First-principles data

CsGaAsH (P3m1) was studied in hybrid DFT (HSE06), where its calculated smallest direct gap equals 1.677 eV. In<sub>2</sub>Cu<sub>2</sub>Hf<sub>2</sub>Se<sub>5</sub>S (Pm) (+3% uniaxial strain along [100]) was studied in DFT (r2SCAN), where its calculated smallest direct gap equals 0.615 eV. K4Ag3AuZr2S8 (C2) (+1.6% uniaxial strain along [001]) was studied in DFT (PBEsol), where its calculated smallest direct gap equals 1.545 eV. Ca2AuO2Br (R-3m) (-1.5% biaxial strain in the (0001) plane) was studied in DFT-LDA, where its calculated smallest direct gap equals 2.957 eV. Within hybrid DFT (HSE06), Al<sub>4</sub>CO<sub>4</sub> (Cmc2<sub>1</sub>) (-1% uniaxial strain along [010]) is found to have a calculated smallest direct gap of 5.355 eV. NaLi3Be2S4 (Cm) (at 4 GPa) was studied in hybrid DFT (HSE06), where its calculated smallest direct gap equals 5.156 eV. Within hybrid DFT (HSE06), CaWSe4 (P2/c) is found to have a calculated smallest direct gap of 0.932 eV. Within vdW-DF-cx, MgY4Se7 (Cm) (+2% uniaxial strain along [010]) is found to have a calculated smallest direct gap of 1.144 eV. Within hybrid DFT (HSE06), RaO (Fm-3m) is found to have a calculated smallest direct gap of 3.124 eV, a shear modulus (Hill average) of 32.90 GPa, a Young's modulus (Hill average) of 84.94 GPa, an elastic constant C11 of 113.1 GPa, an elastic constant C12 of 44.95 GPa and an elastic constant C44 of 32.14 GPa. Cs3KLi2P2 (Pm) was studied in hybrid DFT (HSE06), where its calculated smallest direct gap equals 1.645 eV. Mg<sub>2</sub>Cd<sub>3</sub>S<sub>5</sub> (R3m) was studied in hybrid DFT (HSE06), where its calculated smallest direct gap equals 2.715 eV. Within hybrid DFT (HSE06), AlSb (F-43m) (+0.8% biaxial strain in the (110) plane) is found to have a calculated smallest direct gap of 2.050 eV. Experiment gives AlSb (F-43m) a smallest direct gap of 2.22 eV (single crystal, 300 K, p-type, electroreflectance).